Calculated properties

* AsTe (Fm-3m, No. 225): PBE+D3 unit cell volume 207.5 Å³, number of formula units Z 4
* C$_{13}$H$_{11}$Br$_2$N$_2$Sb (Cm, No. 8): HSE06 cell volume 865.4 Å³, number of atoms in the cell 58, volume per atom 14.92 Å³
* Ac3Au3Sb4 (I-43d): r2SCAN unit cell volume 1142 Å³, number of formula units Z 4
* AlCu$_2$LaS$_4$ (P3$_1$21, No. 152): r2SCAN+rVV10 cell volume 476.2 Å³, number of atoms in the cell 24
* HgBaO$_2$ (R-3m, No. 166): r2SCAN+rVV10 unit cell volume (hexagonal axes) 280.6 Å³, number of atoms in the cell 12
* GaInCd$_2$Ag$_2$ (Pm, No. 6): PBEsol cell volume V (6 atoms) 115.8 Å³
* Mn$_2$NbZrGe$_2$ (P4mm, No. 99): PET-OMat-S (machine-learned potential) unit cell volume (Z = 1) 94.56 Å³
* AlMg$_{17}$Te$_{18}$ (P2/m, No. 10): r2SCAN unit cell volume (Z = 2) 2454 Å³